Within SevenNet-l3i5 (machine-learned potential), BeCdSeS (Pmm2) is found to have a unit cell volume (4 atoms) of 85.71 Å³.
InP was studied in PBEsol, where its unit cell volume (8 atoms) equals 202.5 Å³ and its volume per atom equals 25.32 Å³.
In2AlP2Sb (P-3m1) was studied in MS0, where its unit cell volume equals 127.5 Å³ and its number of atoms in the cell equals 6.
Within HSE06, Li11Nb3WO15(O2) (Cm) is found to have a unit cell volume (Z = 2) of 615.0 Å³.
Within HSE06, MgTiN2 (R-3m) is found to have a unit cell volume (hexagonal axes) of 116.2 Å³ and a number of atoms in the cell of 12.
Within PBEsol, La2OTe2 (Ibam) is found to have a unit cell volume of 544.2 Å³ and a number of formula units Z of 4.
Within r2SCAN, bct Sn (I4/mmm) is found to have a unit cell volume of 54.27 Å³ and a number of atoms in the cell of 2.
Within rVV10, ZnSbS3 (C2/m) is found to have a unit cell volume of 485.6 Å³, a number of atoms in the cell of 20 and a volume per atom of 24.28 Å³.
PtCuAl2 (P-6m2) was studied in MACE-MPA-0 (machine-learned potential), where its unit cell volume (Z = 1) equals 58.31 Å³.
Ta2Pb (I4/mmm) was studied in PET-OMat-S (machine-learned potential), where its unit cell volume equals 121.1 Å³ and its number of formula units Z equals 2.
NiV3O6 (R-3) was studied in r2SCAN, where its unit cell volume (hexagonal axes) equals 585.6 Å³ and its number of atoms in the cell equals 60.
Within PBEsol, AgCuAu (I4mm) is found to have a unit cell volume of 89.90 Å³, a number of formula units Z of 2 and a volume per atom of 14.98 Å³.
Ni2RuZnGa2 (P4/mmm) was studied in r2SCAN, where its unit cell volume equals 74.22 Å³ and its number of formula units Z equals 1.
Hg3SnZnTe5 (R3m) was studied in PET-OMat-S (machine-learned potential), where its unit cell volume (hexagonal axes) equals 868.1 Å³, its number of formula units Z equals 3 and its volume per atom equals 28.94 Å³.
Within SevenNet-0 (machine-learned potential), CsAgTe (P63/mmc) is found to have a unit cell volume (6 atoms) of 239.0 Å³.
Sn2STe (R-3m) was studied in MACE-MPA-0 (machine-learned potential), where its unit cell volume (hexagonal axes) equals 345.9 Å³, its number of formula units Z equals 3 and its volume per atom equals 28.83 Å³.
Within r2SCAN, LiScF4 (I41/a) is found to have a unit cell volume of 248.2 Å³ and a number of formula units Z of 4.
MgZnO2 (Pmn21) was studied in r2SCAN, where its unit cell volume equals 98.72 Å³ and its number of formula units Z equals 2.
Hf3Co2Pd2Si5 (Pmm2) was studied in PBEsol, where its unit cell volume (12 atoms) equals 193.5 Å³.
LaSbAs (P-6m2) was studied in r2SCAN+D3(BJ), where its unit cell volume equals 81.48 Å³ and its number of formula units Z equals 1.
TeSe (P1) was studied in r2SCAN+rVV10, where its unit cell volume (6 atoms) equals 181.0 Å³.
V2AlC MAX phase was studied in PBEsol, where its unit cell volume (Z = 2) equals 93.66 Å³ and its volume per atom equals 11.71 Å³.
LaFe2SbO6 (Cmc21) was studied in r2SCAN+U, where its unit cell volume (40 atoms) equals 494.0 Å³.
PtNi3GeSi3 (Pm) was studied in PBE, where its unit cell volume (8 atoms) equals 107.7 Å³.
Within PBEsol, CaSiGeO5 (C2/c) is found to have a unit cell volume of 347.1 Å³ and a number of atoms in the cell of 32.
Within PET-OMat-S+D3(BJ) (machine-learned potential), Al4AsSb3 (Pc) is found to have a unit cell volume of 438.5 Å³ and a number of formula units Z of 2.
Within r2SCAN, ZnCN2 (R-3m) is found to have a unit cell volume (hexagonal axes, 12 atoms) of 127.5 Å³.
Ru6CuRhAl16 (C2/m) was studied in MACE-MPA-0 (machine-learned potential), where its unit cell volume equals 664.8 Å³ and its number of formula units Z equals 2.
Ca2TiO4 (I4/mmm) was studied in r2SCAN (remark: doubtful: two programs disagree under PBEsol), where its unit cell volume equals 174.3 Å³ and its number of formula units Z equals 2.
Within PBEsol, Tl2O3 (Ia-3) is found to have a unit cell volume (Z = 16) of 1191 Å³ and a volume per atom of 14.89 Å³.
Y3As2Bi (P-3m1) was studied in PBEsol, where its unit cell volume (6 atoms) equals 154.5 Å³ and its volume per atom equals 25.75 Å³.
InWO4 (C2/m) was studied in r2SCAN+U, where its unit cell volume equals 287.0 Å³ and its number of formula units Z equals 4.